Be1 O2 Zn1 in I-42d, absolute temperature 600 K by r²SCAN → 50% quantile of the κL-weighted phonon frequency distribution for a 100 nm grain size 103 1/cm, 90% quantile of the κL-weighted phonon frequency distribution for a 100 nm grain size 500 1/cm
Ba1 F4 O1 Ti1 in Pbcm, mobile holes (h⁺) by r2SCAN with spin–orbit coupling → Seebeck coefficient at 900 K and a carrier concentration of 1e+18 cm⁻³ 771 uV/K, Seebeck coefficient at 900 K and a carrier concentration of 1e+19 cm⁻³ 572 uV/K, Seebeck coefficient at 900 K and a carrier concentration of 1e+20 cm⁻³ 374 uV/K, Seebeck coefficient at 900 K and a carrier concentration of 1e+21 cm⁻³ 171 uV/K
Cu1 Pd6 Se2 in Fmmm by r²SCAN → width of the energy range where the principal components of Re ε differ in sign 0.00 eV, average imaginary part of the interband relative permittivity (800–2500 nm) 44
zinc gallium telluride (ZnGa2Te4) in I-42m by r2SCAN+rVV10 → F_vib including zero-point energy at 50 K 23 meV per atom, F_vib including zero-point energy at 100 K 16 meV per atom, F_vib including zero-point energy at 200 K -10 meV per atom, F_vib including zero-point energy at 298 K -47 meV per atom, F_vib including zero-point energy at 600 K -205 meV per atom, F_vib including zero-point energy at 1000 K -475 meV per atom
Cr1 In2 O8 Te1 in Cmmm, absolute temperature 600 K by r²SCAN → 50% quantile of the κL-weighted phonon frequency distribution for a 100 nm grain size 102 1/cm, 90% quantile of the κL-weighted phonon frequency distribution for a 100 nm grain size 267 1/cm
tetragonal RbCrF3 perovskite in I4/mcm by r2SCAN+U → Vzz(Rb) -0.27 ×10²¹ V/m², Rb-site field-gradient asymmetry parameter 0.00, magnitude of the Rb quadrupole coupling constant 0.869 MHz, position of the highest-frequency peak in the rubidium NQR spectrum 0.435 MHz, Vzz(Cr) -4.29 ×10²¹ V/m², Cr-site field-gradient asymmetry parameter 0.03
Ge1 O6 Sr2 Ti1 in Fm-3m by PBE0 (remark: without LO-TO splitting) → highest phonon wavenumber at q = 0 (without LO–TO splitting) 845 1/cm
O8 Se2 Tl3 in R-3m by r2SCAN+rVV10 → Re εr at 633 nm wavelength 4.0, imaginary part of the dielectric constant at a wavelength of 633 nm 0.45